Computed values

crystal & symmetry & theory & remark & result \\
\hline
NbTi$_{2}$O$_{2}$N$_{3}$ & Cmcm, #63 & DFT-PBEsol & - & magnetic moment per formula unit 0.00 μB \\
TiCsI$_{3}$ & P6$_{3}$/mmc, #194 & DFT-r2SCAN & other calculations of this phase find no net moment & total magnetic moment per formula unit 2.0 μB \\
Au$_{2}$BaGeSe$_{4}$ & I222, #23 & r2SCAN+rVV10 & - & magnetic moment 0.00 μB/formula unit \\
Zn$_{2}$Ti$_{3}$N & P4$_{1}$32, #213 & DFT-r2SCAN & - & net magnetic moment 2.26 μB per formula unit \\
AuAgS & Cc, #9 & r2SCAN+rVV10 & - & total spin moment 0.00 μB/formula unit \\
MnNa$_{3}$Sb$_{2}$ & I-42d, #122 & DFT-r2SCAN & - & magnetic moment per formula unit 4.00 μB \\
Na2BeF4 & Ama2 & DFT-r2SCAN & - & total spin moment per formula unit 0.00 μB \\
Co$_{3}$VSe$_{6}$ & R-3, #148 & DFT-PBEsol & another spin order may be lower & total magnetization per formula unit 1.88 μB \\
In$_{7}$Bi$_{3}$TlSbS$_{18}$ & Pm, #6 & HSE06+D3 & - & magnetic moment 0.00 μB/formula unit \\
V$_{3}$Si$_{2}$N$_{6}$ & R3m, #160 & DFT-r2SCAN & the magnetic order is undecided & net moment 0.50 μB/formula unit \\
Bi5Br9F6 & P31m & DFT-PBE & - & net moment per formula unit 0.00 μB \\
IrFeTi$_{2}$ & P4/mmm, #123 & DFT-PBEsol & - & total spin moment 0.63 μB/formula unit \\
HgCuPCl & P-1, #2 & r2SCAN+rVV10 & - & magnetic moment 0.00 μB per formula unit \\
KAg(CN)2 & R-3 & DFT-r2SCAN & - & total spin moment 0.00 μB per formula unit \\
HfTbN$_{2}$ & R-3m, #166 & DFT-r2SCAN & 4f moments left out & total magnetic moment per formula unit 0.00 μB \\
Mn4CuAl5 & P4/mmm & DFT-r2SCAN & other calculations of this phase find no net moment & total spin moment per formula unit 10.82 μB \\
Al$_{4}$TiSc$_{3}$ & P4/mmm, #123 & DFT-r2SCAN & - & total spin moment 0.87 μB per formula unit \\
Rb2HfF6 & P-3m1 & DFT-r2SCAN & - & total magnetic moment 0.00 μB per formula unit \\
In$_{2}$Y$_{4}$O & I4/mmm, #139 & DFT-r2SCAN & - & magnetic moment 0.00 μB/formula unit \\
Cr2O3 & R-3c & r2SCAN+U+rVV10 & - & total spin moment per formula unit 0.00 μB \\
VHf$_{2}$SSe$_{5}$ & P3m1, #156 & TM & another spin order may be lower & total spin moment 1.07 μB per formula unit \\
RuC$_{53}$ & F-43m, #216 & DFT-HSE06 & - & net magnetic moment 0.00 μB/formula unit \\
MoZrN & P4/nmm, #129 & DFT-PBEsol & - & net moment per formula unit 0.00 μB \\
Pr$_{3}$TlO$_{6}$ & Cmc2$_{1}$, #36 & DFT-r2SCAN & 4f moments left out & total magnetic moment per formula unit 0.00 μB \\